Computed values

Calculations on NiMoF6 (R-3) with DFT (PBEsol) yield a cell volume V (hexagonal axes) of 304.5 Å³ and a number of formula units Z of 3.
Calculations on Al with TPSS yield a unit cell volume (4 atoms) of 64.45 Å³.
Calculations on Br2 Ge1 O2 Sn1 (P4mm, No. 99) with r²SCAN+rVV10 yield a cell volume V of 108.5 Å³ and a number of atoms in the cell of 6.
Calculations on Ir1 Ti1 (Cmcm, No. 63) with DFT (r2SCAN) yield a unit cell volume of 237.7 Å³ and a number of formula units Z of 8.
With DFT (PBEsol), we obtain for N1 Sc1 Zr3 (Pm-3m, No. 221) a unit cell volume of 92.08 Å³ and a number of atoms in the cell of 5.
With r²SCAN+rVV10, we obtain for LaRuPb (P4/nmm) a unit-cell volume of 154.2 Å³, a number of formula units Z of 2 and a volume per atom of 25.70 Å³.
Calculations on Zr3HfSe2Te6 (P2/m) with rev-vdW-DF2 yield a unit cell volume of 345.6 Å³ and a number of formula units Z of 1.
Calculations on H (P63/mmc, No. 194) with DFT (LDA) yield a unit-cell volume of 27.72 Å³ and a number of atoms in the cell of 4.
With DFT (r2SCAN), we obtain for Al11 La5 (Imm2, No. 44) a cell volume V (Z = 2) of 818.2 Å³ and a volume per atom of 25.57 Å³.
Calculations on As2 Ba1 F8 (C2/m, No. 12) with rev-vdW-DF2 yield a volume of the unit cell of 334.4 Å³ and a number of formula units Z of 2.
Calculations on half-Heusler LiMgBi (F-43m, No. 216) with r²SCAN+rVV10 yield a cell volume V (12 atoms) of 307.7 Å³.
Calculations on Hf1 O2 (Pa-3, No. 205) with DFT (r2SCAN) yield a volume of the unit cell of 137.4 Å³ and a number of atoms in the cell of 12.
Calculations on Sc4 Se3 Si1 (I4/mmm, No. 139) with DFT (r2SCAN) yield a conventional cell volume of 326.9 Å³ and a number of formula units Z of 2.
With r²SCAN+rVV10, we obtain for B1 O4 P1 (P42/m, No. 84) a conventional cell volume of 247.9 Å³, a number of atoms in the cell of 24 and a volume per atom of 10.33 Å³.
With hybrid DFT (HSE06), we obtain for Nb1 Rh2 Zn1 (P4/mmm, No. 123) a conventional cell volume (4 atoms) of 57.95 Å³ and a volume per atom of 14.49 Å³.
With r²SCAN+D3(BJ), we obtain for Au4 Se1 Te1 (P4mm, No. 99) a volume of the unit cell of 152.5 Å³ and a number of formula units Z of 1.
With DFT (PBEsol), we obtain for Sc4GaN5 (C2/m) a unit cell volume (20 atoms) of 216.7 Å³.
With PET-OMat-S (machine-learned potential), we obtain for Fe1 Ga4 In4 Ru3 (Imm2, No. 44) a volume of the unit cell (24 atoms) of 412.3 Å³ and a volume per atom of 17.18 Å³.
With PBE+U, we obtain for Cu3 Li1 O2 (R-3m, No. 166) a unit-cell volume (hexagonal axes) of 242.5 Å³ and a number of atoms in the cell of 18.
With DFT (PBEsol), we obtain for Ni1 Si2 (P-3m1, No. 164) a volume of the conventional unit cell (3 atoms) of 37.31 Å³.
Calculations on Ge1 N4 Zr2 (Pnma, No. 62) with DFT (r2SCAN) yield a cell volume V (28 atoms) of 313.3 Å³.
With rVV10, we obtain for B1 N1 (Fmm2, No. 42) a volume of the unit cell of 73.13 Å³, a number of atoms in the cell of 8 and a volume per atom of 9.141 Å³.
Calculations on Ge3 O4 Sn1 (R3, No. 146) with DFT (r2SCAN) yield a volume of the unit cell (hexagonal axes) of 369.1 Å³ and a number of formula units Z of 3.
With r²SCAN+rVV10, we obtain for KCeHg2Br8 (P-1) a unit cell volume (12 atoms) of 413.5 Å³.
With SevenNet-l3i5 (machine-learned potential), we obtain for Pb2NbTiO6 (R3m) a unit-cell volume (hexagonal axes, 30 atoms) of 398.6 Å³.
Calculations on Hf1 N2 Zr1 (Pmmn, No. 59) with DFT (PBEsol) yield a unit cell volume of 92.56 Å³, a number of atoms in the cell of 8 and a volume per atom of 11.57 Å³.
With DFT (r2SCAN), we obtain for Al4 Ca1 Pt2 (Pnma, No. 62) a conventional cell volume of 489.4 Å³ and a number of formula units Z of 4.
With DFT (PBEsol), we obtain for Ag1 Al1 Hf1 Pd1 (F-43m, No. 216) a conventional cell volume (16 atoms) of 266.1 Å³.
Calculations on Br8 La6 Se1 (R-3, No. 148) with r²SCAN+rVV10 yield a conventional cell volume (hexagonal axes) of 1422 Å³, a number of atoms in the cell of 45 and a volume per atom of 31.59 Å³.
With MACE-MPA-0 (machine-learned potential), we obtain for Fe3 Ga1 Si2 (P6/mmm, No. 191) a unit cell volume (6 atoms) of 81.74 Å³.
With SevenNet-l3i5 (machine-learned potential), we obtain for Sr2NaAuO4 (P4/mmm) a cell volume V (Z = 1) of 123.8 Å³ and a volume per atom of 15.48 Å³.
With DFT (PBEsol), we obtain for Cu1 Ge2 Mn1 Sr1 (I-4m2, No. 119) a cell volume V (10 atoms) of 184.9 Å³.